{"formula": "BaSrBiS4 (barium strontium bismuth sulfide)", "sg": "#8", "xc": "r2SCAN+rVV10", "density [g/cm³]": 4.94, "energy above competing phases [meV/atom]": 37, "cohesive energy [eV/atom]": 4.30, "states at Fermi level [per eV per atom]": 0.09}
{"formula": "Sc6NiRuGa", "sg": "Immm", "xc": "DFT (r2SCAN)", "density [g/cm³]": 4.62, "cohesive energy [eV/atom]": 4.68, "states at Fermi level [per eV per atom]": 0.83}
{"formula": "LiH5TeO6", "sg": "#1", "case": "spin-unpolarized", "xc": "r2SCAN+rVV10", "density [g/cm³]": 3.46, "cohesive energy [eV/atom]": 3.75}
{"formula": "CdZn(OH)4", "sg": "#4", "case": "spin-unpolarized", "xc": "r2SCAN+D4", "density [g/cm³]": 4.58}
{"formula": "GaAl3N4 (gallium aluminum nitride)", "sg": "#121", "xc": "DFT (r2SCAN)", "density [g/cm³]": 4.03, "energy above competing phases [meV/atom]": 19, "cohesive energy [eV/atom]": 5.46}
{"formula": "intermetallic LiPd2Cu", "sg": "#123", "xc": "DFT (r2SCAN)", "density [g/cm³]": 8.97, "energy above competing phases [meV/atom]": 47, "cohesive energy [eV/atom]": 3.67, "states at Fermi level [per eV per atom]": 0.31}
{"formula": "Ra2GaF7 (radium gallium fluoride)", "sg": "#12", "xc": "r2SCAN+rVV10", "density [g/cm³]": 6.55, "energy above competing phases [meV/atom]": 40, "cohesive energy [eV/atom]": 4.90}
{"formula": "K2CdSiO4", "sg": "#82", "xc": "DFT (r2SCAN)", "density [g/cm³]": 3.73, "energy above competing phases [meV/atom]": 7, "cohesive energy [eV/atom]": 4.56}
{"formula": "NaNbSe2", "sg": "P63/mmc", "xc": "DFT (r2SCAN)", "density [g/cm³]": 5.57, "energy above competing phases [meV/atom]": -31, "cohesive energy [eV/atom]": 4.34}
{"formula": "Cs10Cu2Te2Se5", "sg": "Cm", "xc": "DFT (PBE)", "density [g/cm³]": 3.55, "cohesive energy [eV/atom]": 2.62}
{"formula": "Bi2Sb2Te3", "sg": "#166", "xc": "r2SCAN+rVV10", "density [g/cm³]": 7.37, "energy above competing phases [meV/atom]": 14, "cohesive energy [eV/atom]": 2.78, "states at Fermi level [per eV per atom]": 0.02}
{"formula": "Li5Tl2Sb (lithium thallium antimonide)", "sg": "#139", "xc": "DFT (r2SCAN)", "density [g/cm³]": 6.09, "energy above competing phases [meV/atom]": 98, "cohesive energy [eV/atom]": 2.22, "states at Fermi level [per eV per atom]": 0.27}
{"formula": "CrPSe3", "sg": "#12", "xc": "DFT (PBE)", "density [g/cm³]": 4.19, "energy above competing phases [meV/atom]": 56, "cohesive energy [eV/atom]": 3.37, "states at Fermi level [per eV per atom]": 0.30}
{"formula": "SnGeTe2", "sg": "#11", "xc": "r2SCAN+rVV10", "density [g/cm³]": 6.11, "energy above competing phases [meV/atom]": 48, "cohesive energy [eV/atom]": 3.26}
{"formula": "PbNbS2 (lead niobium sulfide)", "sg": "#194", "xc": "DFT (r2SCAN)", "density [g/cm³]": 6.87, "energy above competing phases [meV/atom]": -21, "cohesive energy [eV/atom]": 4.84, "states at Fermi level [per eV per atom]": 0.30}
{"formula": "La2SnSe4 (lanthanum tin selenide)", "sg": "#122", "xc": "DFT (r2SCAN)", "density [g/cm³]": 6.24, "energy above competing phases [meV/atom]": 51, "cohesive energy [eV/atom]": 4.79}